When interstitial Cr in Pb2ZrTiO6 (space group R3m) is calculated with HSE06, the transition level above valence band (+5/+4) is 0.07 eV, the transition level below conduction band (+5/+4) is 3.83 eV, the transition level above valence band (+4/+3) is 0.68 eV, the transition level below conduction band (+4/+3) is 3.23 eV, the transition level above valence band (+3/+2) is 1.93 eV and the transition level below conduction band (+3/+2) is 1.98 eV.
When Ti on Ta's site in Sr3Ta6Si4O26 (space group P-62m) is calculated with r²SCAN with HSE06 band edges, the transition level above valence band (0/-1) is 1.30 eV and the transition level below conduction band (0/-1) is 3.41 eV.
When interstitial chlorine (Clᵢ) in antifluorite dipotassium hexachloroplatinate is calculated with HSE06, the transition level above valence band (+1/0) is 1.91 eV, the transition level below conduction band (+1/0) is 1.15 eV, the transition level above valence band (0/-1) is 1.93 eV and the transition level below conduction band (0/-1) is 1.13 eV.
When the oxygen vacancy (V_O) in HgMgO₂ (space group R-3m, rhombohedral) is calculated with r²SCAN with HSE06 band edges (remark: further charges may be stable), the transition level above valence band (+2/+1) is 0.03 eV, the transition level below conduction band (+2/+1) is 3.18 eV, the transition level above valence band (+1/0) is 1.41 eV and the transition level below conduction band (+1/0) is 1.80 eV.
When yttrium incorporated on the barium sublattice (Y_Ba) in W₂Ba₃O₉ (space group R-3c, rhombohedral) is calculated with r²SCAN with HSE06 band edges (remark: further charges may be stable), the transition level above valence band (+1/-1) is 3.92 eV.
We ran r²SCAN with HSE06 band edges on Mg on Sc's site in Sr2BiScO6 (space group P21/c) (remark: further charges may be stable) and found that its transition level above valence band (0/-1) is 0.86 eV and its transition level below conduction band (0/-1) is 2.85 eV.
We ran DD-RSH-CAM on interstitial antimony (Sbᵢ) in PbSb2O6-type calcium metaantimonate (space group P-31m, trigonal) and found that its transition level above valence band (+3/+1) is 3.66 eV and its transition level below conduction band (+3/+1) is 3.04 eV.
When hydrogen at an interstitial site (Hᵢ) in CdMgTe₂ (space group P-4m2, tetragonal) is calculated with r²SCAN+rVV10 with HSE06 band edges, the transition level above valence band (+1/-1) is 1.17 eV and the transition level below conduction band (+1/-1) is 1.20 eV.
We ran DD-RSH-CAM on hydrogen at an interstitial site (Hᵢ) in Ga₄Sr₃O₉ (space group P-1, triclinic) and found that its transition level above valence band (+1/-1) is 5.36 eV and its transition level below conduction band (+1/-1) is 1.40 eV.
When platinum at an interstitial site (Ptᵢ) in InGaZnO glass (atomic ratio In:Ga:Zn:O = 14.3:14.3:14.3:57.1) (avg. over sites) is calculated with r2SCAN (remark: the same calculation in HSE06 failed its lab check; a learned potential made the glass), the transition level above valence band (+3/+2) is 0.02 eV, the transition level above valence band (+2/+1) is 1.64 eV, the transition level above valence band (+1/0) is 1.24 eV and the transition level above valence band (+2/0) is 1.44 eV.
When fluorine incorporated on the sulfur sublattice (F_S) in Ba₃Sb₂S₇ (space group C2/c, monoclinic) (frac. coords [0.25, 0.1, 0.63], Wyckoff symbol 8f) is calculated with r²SCAN+rVV10 with HSE06 band edges (remark: further charges may be stable), the transition level above valence band (+1/-1) is 1.25 eV and the transition level below conduction band (+1/-1) is 1.53 eV.
When boron at an interstitial site (Bᵢ) in LaAlO glass (atomic ratio La:Al:O = 20:20:60) (avg. over sites) is calculated with HSE06 (remark: this method failed its lab check; a learned potential made the glass), the transition level above valence band (+3/+2) is 4.23 eV, the transition level below conduction band (+3/+2) is 1.04 eV, the transition level above valence band (+2/+1) is 3.52 eV, the transition level below conduction band (+2/+1) is 1.75 eV, the transition level above valence band (+3/+1) is 3.88 eV and the transition level below conduction band (+3/+1) is 1.39 eV.
We ran DD-RSH-CAM on nickel incorporated on the sodium sublattice (Ni_Na) in antifluorite sodium monosulfide (space group Fm-3m, cubic) and found that its transition level above valence band (+1/0) is 4.14 eV and its transition level below conduction band (+1/0) is 0.81 eV.
We ran HSE06 on Ag vacancy in AgMgGaSe3 (space group Cm) (remark: further charges may be stable) and found that its transition level above valence band (0/-1) is 0.15 eV and its transition level below conduction band (0/-1) is 1.15 eV.
We ran HSE06 on zirconium incorporated on the lanthanum sublattice (Zr_La) in Cu₂BiLaO₂Se₂ (space group P4mm, tetragonal) and found that its transition level above valence band (+1/0) is 1.01 eV and its transition level below conduction band (+1/0) is 0.00 eV.
We ran HSE06 on oxygen incorporated on the arsenic sublattice (O_As) in Hg₂GeSiAs₄ (space group I-4, tetragonal) and found that its transition level above valence band (+1/0) is 0.09 eV and its transition level below conduction band (+1/0) is 0.00 eV.
We ran DD-RSH-CAM on hydrogen at an interstitial site (Hᵢ) in yttrium molybdate (Y₂Mo₃O₁₂) (space group Pba2, orthorhombic) and found that its transition level above valence band (+1/0) is 5.08 eV, its transition level below conduction band (+1/0) is 1.94 eV, its transition level above valence band (0/-1) is 6.62 eV and its transition level below conduction band (0/-1) is 0.40 eV.
We ran HSE06 on interstitial tantalum (Taᵢ) in scandium orthotantalate (ScTaO₄) (space group Pnc2, orthorhombic) and found that its transition level above valence band (+5/+4) is 3.46 eV, its transition level below conduction band (+5/+4) is 1.78 eV, its transition level above valence band (+4/+3) is 3.52 eV, its transition level below conduction band (+4/+3) is 1.72 eV, its transition level above valence band (+3/+2) is 4.02 eV and its transition level below conduction band (+3/+2) is 1.22 eV.
When a tellurium antisite on the antimony site (Te_Sb) in ScSbTe₃ (space group Pnma, orthorhombic) is calculated with r²SCAN+rVV10 with HSE06 band edges, the transition level above valence band (+1/0) is 0.54 eV, the transition level below conduction band (+1/0) is 0.62 eV, the transition level above valence band (0/-1) is 0.62 eV and the transition level below conduction band (0/-1) is 0.53 eV.
When chlorine incorporated on the oxygen sublattice (Cl_O) in gamma-BIBO (space group P2₁/c, monoclinic) (Wyck. 4e, frac. coords [0.23, 0.58, 0.94]) is calculated with r²SCAN with HSE06 band edges (remark: further charges may be stable), the transition level above valence band (+1/0) is 3.88 eV and the transition level below conduction band (+1/0) is 1.06 eV.
When a tin antisite on the tellurium site (Sn_Te) in SnBa₅Te₆ (space group C2/m, monoclinic) (on the 4i (0.26, 0, 0.74) site) is calculated with DD-RSH-CAM (remark: further charges may be stable), the transition level above valence band (+4/+2) is 1.23 eV, the transition level below conduction band (+4/+2) is 1.32 eV, the transition level above valence band (+2/0) is 1.38 eV, the transition level below conduction band (+2/0) is 1.17 eV, the transition level above valence band (0/-1) is 1.57 eV and the transition level below conduction band (0/-1) is 0.98 eV.
When Cr on Ag's site in Ag2SiO3 (space group P212121) (site 4a at 0.1 0.13 0.62) is calculated with HSE06 (remark: further charges may be stable), the transition level above valence band (+2/+1) is 0.77 eV and the transition level below conduction band (+2/+1) is 1.25 eV.
We ran r2SCAN on the calcium-gallium pair (Ca_Zr–Ga_Zr) in m-zirconium(IV) oxide (remark: the host may rearrange around Ca_Zr–Ga_Zr(0); the host may rearrange around Ca_Zr–Ga_Zr(-1); a level of Ca_Zr–Ga_Zr may be missing) and found that its transition level above valence band (0/-1) is 0.13 eV.
When nitrogen incorporated on the sulfur sublattice (N_S) in SnCdAg₂SeS₃ (space group Cm, monoclinic) (site 2a: 0.86 0 0.72) is calculated with r²SCAN+rVV10 with HSE06 band edges, the transition level above valence band (0/-1) is 0.75 eV and the transition level below conduction band (0/-1) is 0.38 eV.
When the iron-indium pair (Fe_Ga–In_Ga) in monoclinic gallium sesquioxide is calculated with r2SCAN, the transition level above valence band (+1/0) is 0.59 eV and the transition level above valence band (0/-1) is 3.17 eV.
When the oxygen vacancy (V_O) in tritin tetraoxide (Sn₃O₄) (space group P4₂/mbc, tetragonal) (at (x, y, z) = (0.33, 0.83, 0.25), Wyckoff 8g) is calculated with DD-RSH-CAM (remark: further charges may be stable), the transition level above valence band (-1/-2) is 2.63 eV and the transition level below conduction band (-1/-2) is 0.28 eV.
We ran r²SCAN with HSE06 band edges on strontium incorporated on the silver sublattice (Sr_Ag) in α-magnesium silver antimonide (Wyck. 8e, frac. coords [0.28, 0.28, 0.25]) (remark: further charges may be stable) and found that its transition level above valence band (+1/0) is 0.29 eV and its transition level below conduction band (+1/0) is 0.00 eV.
We ran r²SCAN with HSE06 band edges on a nitrogen antisite on the indium site (N_In) in AlInN₂ (space group Pna2₁, orthorhombic) and found that its transition level above valence band (+2/0) is 1.20 eV, its transition level below conduction band (+2/0) is 1.58 eV, its transition level above valence band (0/-1) is 2.48 eV and its transition level below conduction band (0/-1) is 0.29 eV.
When boron incorporated on the germanium sublattice (B_Ge) in Al₆Ge₅ (space group R-3c, rhombohedral) (Wyck. 18e, frac. coords [0.35, 0, 0.25]) is calculated with HSE06, the transition level above valence band (0/-1) is 0.00 eV and the transition level below conduction band (0/-1) is 0.83 eV.
When interstitial titanium (Tiᵢ) in Ti₃O₃N₂ (space group Cm, monoclinic) is calculated with r²SCAN with HSE06 band edges, the transition level above valence band (+4/+3) is 2.00 eV, the transition level below conduction band (+4/+3) is 0.98 eV, the transition level above valence band (+3/+2) is 2.28 eV and the transition level below conduction band (+3/+2) is 0.70 eV.
When iron incorporated on the magnesium sublattice (Fe_Mg) in ZnMgSe₂ (space group P-4m2, tetragonal) is calculated with HSE06, the transition level above valence band (+1/0) is 0.62 eV and the transition level below conduction band (+1/0) is 2.32 eV.
When Be on Ga's site next to Fe on Ga's site in wurtzite GaN (space group P63mc) is calculated with HSE06, the transition level above valence band (+1/0) is 0.02 eV, the transition level below conduction band (+1/0) is 3.17 eV, the transition level above valence band (0/-1) is 0.62 eV, the transition level below conduction band (0/-1) is 2.57 eV, the transition level above valence band (-1/-2) is 3.18 eV and the transition level below conduction band (-1/-2) is 0.02 eV.